Task: estimate the r2SCAN result for Ba3ZnB5O10(PO4) (Pmn21) (at 600 K).
Answer: phonon frequency below which 50% of the heat is carried for a grain size of 100 nm 60 cm^-1 and phonon frequency below which 90% of the heat is carried for a grain size of 100 nm 621 cm^-1

Task: estimate the r2SCAN result for Sc2Nb4Al3C3 (C2/c).
Answer: E_form -0.7 eV atom⁻¹

Q: What does r2SCAN+rVV10 give for 4H SiC (10-10) with a Nb6C5 (11-1) overlayer (remark: this method failed a lab check: work of separation)?
A: The W_sep is 3.73 J m-2.

Task: estimate the r2SCAN+rVV10 with HSE06 band edges result for a S vacancy in GeAsS (Pnna, #52) (remark: further charges may be stable).
Answer: number of singly occupied orbitals in the +2 charge state 0.00, number of singly occupied orbitals in the 0 charge state 0.00, number of singly occupied orbitals in the -1 charge state 1 and number of singly occupied orbitals in the -2 charge state 0.00

Task: estimate the r2SCAN result for amorphous ZnO-In2O3-MgO (molar ratio 73.6:14.9:11.5) (remark: a learned potential made the glass).
Answer: static dielectric constant 12.681

Q: What does r2SCAN give for BaCu2S2 (Fddd, #70)?
A: The electron density-of-states effective mass is 0.83 m₀, the effective conduction band density of states (300 K) is 1.9e+19 cm^-3, the splitting between the lowest and second-lowest conduction bands is 0.00 eV, the hole eff. mass is 0.95 m₀, the density of states effective mass of holes is 1.9 m₀ and the effective density of states at the valence band edge at 300 K is 6.5e+19 cm^-3.

Task: estimate the r2SCAN result for KHgScF6 (P-31c, #163).
Answer: effective mass of electrons 0.97 m₀

Q: What does r2SCAN+U give for Mn3(P2O7)2 (P1, #1)?
A: The magnetic moment is 0.6 μB per atom.

Q: What does PBEsol give for SrAl2O4 (Ama2, #40)?
A: The softest optical mode frequency at q = 0 (negative if unstable) is -29.87 cm^-1, the relative permittivity εr (electronic contribution, averaged over directions) is 2.959 and the n_avg (long-wavelength limit, mean over directions) is 1.720.
When SrAl2O4 (P21) is measured, the refractive index is 1.663 (at 589 nm, greatest principal value).

Task: estimate the r2SCAN result for Sc4Ni3Pt (R-3m, #166) (remark: metallic, and in good metals electrons carry most of the heat).
Answer: ratio of bulk modulus to shear modulus 2.62, speed of longitudinal sound waves 5.15 km/s, shear sound velocity 2.59 km/s, mean sound velocity vm 2.90 km/s, Debye temperature 342 K and minimum lattice thermal conductivity κ_min 0.90 W m-1 K-1

Task: estimate the rigid-ion Morse (force field) result for SrMgO2 (P3121, #152).
Answer: Voigt–Reuss–Hill shear modulus 21.06 GPa, aggregate Young's modulus Y (VRH) 57.98 GPa, elastic stiffness constant C11 118.1 GPa, elastic stiffness constant C12 79.55 GPa, elastic stiffness constant C13 56.90 GPa and elastic stiffness constant C33 95.13 GPa

Q: What does r2SCAN give for Na8Sr (I4/mmm, #139)?
A: The magnetic moment is 0.0 μB per atom.

Q: What does PBEsol give for BiPS (Pnma, #62)?
A: The density of states N(E) averaged over approximately EF ± 0.4 eV is 0.138 states/eV per atom.

Task: estimate the rVV10 result for a sheet of AgGeSeS2 (C2/m) (1 layer).
Answer: cleavage energy 0.4 J m-2

Task: estimate the r2SCAN+U result for SrGdCoMnO6 (P1, #1).
Answer: largest site-resolved magnetic moment 6.89 Bohr magnetons, saturation magnetic polarisation Js 1.46 T and magnetic energy difference ΔE = E_other − EFM (lowest-energy other order) 1 meV per magnetic atom

Task: estimate the TM result for Ca2W2N5 (C2/m) (+4.5% shear strain between [010] and [001]).
Answer: density of states N(E) averaged over approximately EF ± 0.2 eV 0.196 states/eV per atom